Simulation summary

VCu2 (space group I4/mmm), (105) surface / r2SCAN / work function Φ: 4.19 eV
Ta2MoCo20B6 (space group Fm-3m) / r2SCAN / modulus of elasticity in shear: 120 GPa / Young's modulus: 309 GPa
AgCuInGaTe4 (space group I-4), V on Cu's site, in the growth that favours it most / r2SCAN+rVV10 with HSE06 band edges / charge-state +2 formation energy (E<sub>F</sub> at the VB maximum): 0.57 eV / charge-state +1 formation energy (E<sub>F</sub> at the VB maximum): 0.71 eV / charge-state 0 formation energy (E<sub>F</sub> at the VB maximum): 1.76 eV / charge-state -1 formation energy (E<sub>F</sub> at the VB maximum): 3.29 eV
NbV2Sb (space group P42/mmc) / r2SCAN / net magnetic moment μ: 0.00 μ_B/atom
Ba6Rh5O16 (space group Cmce) / r2SCAN / Ba 5d partial density of states at the Fermi level per eV per Ba atom: 0.036 / Rh 4d partial density of states at the Fermi level per eV per Rh atom: 0.66 / O 2p partial density of states at the Fermi level per eV per O atom: 0.19
half-Heusler ScRhTe / a photodiode's simulation (drift-diffusion, with HSE06's gap and AMSET on r2SCAN's bands) / photodetector bandwidth: 6.85 GHz / bandwidth-efficiency product: 6.85 GHz / saturation current density J<sub>sat</sub>: 457.3 A/cm² / quantum efficiency at a wavelength of 355 nm: 100 %
rhombohedral Ti<sub>3</sub>NiS<sub>6</sub> (space group #148) / MACE-MPA-0 (machine-learned potential) / formation enthalpy: -1.20 eV per atom
La4Co3Ga16 (space group P4/mmm) / r2SCAN / cell volume per atom: 18.8 Å³ per atom
Ni8Al2Si (space group P4/mmm) / r2SCAN (remark: the magnetic order is undecided) / largest site-resolved magnetic moment: 0.34 μB / J<sub>s</sub>: 0.00 T / absolute spin polarisation at the Fermi level: 0.00 % / energy of the lowest non-ferromagnetic order relative to the ferromagnetic state: -1 meV per magnetic atom
orthorhombic KEr<sub>2</sub>Cu<sub>3</sub>Se<sub>5</sub> (space group #63) / r2SCAN / average K Bader charge: 0.83 e / average Er Bader charge: 1.86 e / average Cu Bader charge: 0.35 e / average Se Bader charge: -1.12 e
orthorhombic LiLa<sub>4</sub>PdO<sub>8</sub> (space group #65) / r2SCAN / minimum Pd–O interatomic distance: 1.99 angstrom / minimum Li–O interatomic distance: 2.05 angstrom / minimum La–O interatomic distance: 2.38 angstrom
ScPd5Al4 (space group P4/mmm) / r2SCAN / volumetric mass density: 7.632 g/cm³ / average nearest-neighbor distance: 2.650 angstrom / a-axis length: 3.077 angstrom / unit cell dimension c: 15.74 angstrom / average distance from the Sc site to its 14 nearest neighbors: 3.010 angstrom
monoclinic YAu<sub>2</sub>Zn<sub>3</sub> (space group #12) / r2SCAN / CIELAB lightness L*: 83 / a*: 5 / CIELAB b*: 4 / chroma in the CIE L*a*b* colour space: 7
cubic Ru<sub>2</sub>MnGe (space group #225) / PBEsol / formation enthalpy: -0.23 eV per atom
wurtzite BeO, oxygen diffusion via vacancies, q=+2 / r2SCAN (remark: not checked against measurements) / migration energy for a single jump over the second-shortest distance (2.69 Å): 2.49 eV
V7Mo (space group I4/mmm) / HSE06 / formation enthalpy: -0.04 eV per atom
rhombohedral Cu<sub>3</sub>TaSe<sub>3</sub>S (space group #160), electrons in the conduction band / HSE06 + SOC / largest ratio of power factor to scattering time at 300 K: 16 ×10¹⁰ W/(m K² s) / largest ratio of power factor to scattering time at 600 K: 32 ×10¹⁰ W/(m K² s) / largest ratio of power factor to scattering time at 900 K: 38 ×10¹⁰ W/(m K² s)
Pnma CaSnO<sub>3</sub>(001) on top of P-4m2 AlGaAs<sub>2</sub>(100) [zincblende (110)] / r2SCAN+rVV10 / ideal work of separation (W<sub>sep</sub>): 2.03 J/m² / shortest film–substrate distance: 1.84 angstrom / interfacial dipole: -1.01 eV
Gd3ReO8 (space group P21/c) / r2SCAN / formation enthalpy: -3.07 eV per atom
Cr2Se3 (space group P-1) / r2SCAN / ħω_p: 0.48 eV / rms Fermi velocity ⟨v_F²⟩^(1/2): 2.07 ×10⁵ m/s / interconnect figure of merit ρλ: 481 ×10⁻¹⁶ Ω m² / lowest plasma frequency ω<sub>p</sub>: 0.31 eV / maximum Drude plasma frequency: 0.64 eV / electrical resistivity times electron mean free path (ρ·λ) for transport along the best axis: 286 ×10⁻¹⁶ Ω m²
triclinic C<sub>12</sub>H<sub>20</sub>N<sub>6</sub>O<sub>2</sub> (space group #2) / r2SCAN+rVV10 shifted to the HSE06 gap / n<sub>∞</sub>: 1.65 / electronic contribution to the dielectric constant: 2.73 / real part of the complex refractive index at 589 nm: 1.67 / optical anisotropy Δn in the long-wavelength limit: 0.204 / birefringence Δn at 589 nm: 0.217 / Abbe's number: 48
orthorhombic LaNpN<sub>2</sub>Te (space group #63) / r2SCAN / computed direct band gap: 0.46 eV / computed SOC-corrected band gap: 0.32 eV
tetragonal NiPd<sub>4</sub>Cu<sub>4</sub> (space group #139) / r2SCAN / 3d-projected electron count per Ni site in the occupied bands: 8.7 / band center ε_3d − E<sub>F</sub> of occupied Ni states: -1.93 eV / 4d-projected electron count per Pd site in the occupied bands: 9.4 / band center ε_4d − E<sub>F</sub> of occupied Pd states: -2.71 eV / 3d-projected electron count per Cu site in the occupied bands: 9.8 / band center ε_3d − E<sub>F</sub> of occupied Cu states: -2.38 eV
orthorhombic Ni<sub>3</sub>Pt (space group #47) / r2SCAN / N(E<sub>F</sub>) including spin-orbit coupling: 1.21 per eV per atom / cohesion energy calculated with SO coupling: 4.76 eV per atom